Q: What does r2SCAN meta-GGA give for PaCoGe (Pnma, no. 62)?
A: The cell volume V (12 atoms) is 220.0 Å³.

Q: What does r2SCAN+rVV10 give for Rb₂MnGeCl₆ (Amm2, no. 38)?
A: The cell volume V is 535.8 Å³ and the number of formula units Z is 2.

Q: What does r2SCAN meta-GGA give for LiInSi₂O₆ (C222, no. 21)?
A: The cell volume V (20 atoms) is 286.0 Å³.

Task: estimate the r2SCAN meta-GGA result for La2Rh3Bi2 (I213).
Answer: cell volume V 691.3 Å³ and number of atoms in the cell 28

Task: estimate the r2SCAN+rVV10 result for K₂Mn₂C₁₂O₁₂·2H₂O (P2₁/c, no. 14).
Answer: cell volume V (68 atoms) 738.5 Å³

Task: estimate the DFT (PBEsol) result for Cd₄HgTe₅ (R3m, no. 160).
Answer: cell volume V (hexagonal axes) 1029 Å³ and number of atoms in the cell 30

Q: What does DFT (PBEsol) give for β-gold monoselenide?
A: The cell volume V is 177.4 Å³ and the number of atoms in the cell is 8.

Task: estimate the DFT (PBEsol) result for ScAgV₂O₆ (I4̄2m, no. 121).
Answer: cell volume V (20 atoms) 204.0 Å³

Q: What does SevenNet-l3i5 (machine-learned potential) give for Rh₃Ni₄ (I4/mmm, no. 139)?
A: The cell volume V (Z = 2) is 174.7 Å³ and the volume per atom is 12.48 Å³.

Task: estimate the r2SCAN+U result for LiMn₂F₆ (P1, no. 1).
Answer: cell volume V 109.1 Å³, number of atoms in the cell 9 and volume per atom 12.12 Å³

Task: estimate the r2SCAN meta-GGA result for LiYSe₂ (I4₁/amd, no. 141).
Answer: cell volume V 373.6 Å³ and number of formula units Z 4

Q: What does HSE06+D3 give for XeBr2 (I4/mmm)?
A: The cell volume V is 324.4 Å³ and the number of formula units Z is 2.

Task: estimate the PET-OMat-S (machine-learned potential) result for PdRhNi2AsP (P4mm).
Answer: cell volume V (Z = 1) 78.93 Å³

Q: What does r2SCAN meta-GGA give for LuZrSb (I4/mmm, no. 139)?
A: The cell volume V (12 atoms) is 292.4 Å³.

Q: What does r2SCAN meta-GGA give for YSc₂Rh₄Al (P4/mmm, no. 123)?
A: The cell volume V (8 atoms) is 131.8 Å³.

Q: What does DFT (PBEsol) give for Ru₂CO (P6̄m2, no. 187)?
A: The cell volume V (8 atoms) is 80.01 Å³.

Q: What does PET-OMat-S (machine-learned potential) give for Li3In (I4/mmm)?
A: The cell volume V is 145.9 Å³ and the number of atoms in the cell is 8.

Task: estimate the r2SCAN meta-GGA result for MgNb2O6 (P-3).
Answer: cell volume V (9 atoms) 104.9 Å³

Task: estimate the DFT-LDA result for Li₆AsBi (P6̄m2, no. 187).
Answer: cell volume V (8 atoms) 139.7 Å³ and volume per atom 17.46 Å³

Q: What does HSE06 hybrid DFT give for Li₃AlGa₂O₆ (P3̄1m, no. 162)?
A: The cell volume V is 104.8 Å³, the number of atoms in the cell is 12 and the volume per atom is 8.730 Å³.

Task: estimate the r2SCAN+rVV10 result for RbNaIn₂Te₄ (I422, no. 97).
Answer: cell volume V 537.6 Å³, number of formula units Z 2 and volume per atom 33.60 Å³

Q: What does HSE06 hybrid DFT give for TlSe-type thallium indium disulfide?
A: The cell volume V is 424.2 Å³, the number of formula units Z is 4 and the volume per atom is 26.51 Å³.

Task: estimate the PW91 result for simple cubic tin.
Answer: cell volume V 29.94 Å³ and number of atoms in the cell 1

Q: What does r2SCANh give for Ga2GeTe (I-42d)?
A: The cell volume V (16 atoms) is 421.4 Å³ and the volume per atom is 26.34 Å³.